Simulation summary

Compound & Symmetry & Functional & Result \\
\hline
Cs$_4$CuGe$_2$O$_7$ & P$\bar{1}$ & r2SCAN+U & number of 4p electrons per germanium atom in filled states 1.0; normalized first moment of the occupied Ge 4p projected density of states about the VBM -4.03 eV; number of 2p electrons per oxygen atom in filled states 5.1; normalized first moment of the occupied O 2p projected density of states about the VBM -2.24 eV \\
C$_{12}$H$_{12}$MnN$_{10}$O$_2$S$_2$ & P2$_1$/c & r2SCAN+rVV10 & number of 3d electrons per manganese atom in filled states 5.2; normalized first moment of the occupied Mn 3d projected density of states about the VBM -1.77 eV; number of 2p electrons per carbon atom in filled states 2.2; normalized first moment of the occupied C 2p projected density of states about the VBM -6.42 eV; number of 2p electrons per oxygen atom in filled states 5.0; normalized first moment of the occupied O 2p projected density of states about the VBM -5.90 eV \\